Crystal & Space group & Functional & Shortest Au–neighbor distance in the first coordination shell [Å] & Distance from gold to the furthest atom in its first coordination sphere [Å] \\
\hline
monoclinic AuAg2Sb4 & C2/m, No. 12 & DFT-r2SCAN & 2.811 & 2.923 \\